Computed values

[r²SCAN] Mg4BiPN6 in Cm: ⟨dNN⟩ (P site, 4-fold coordination) = 1.676 Å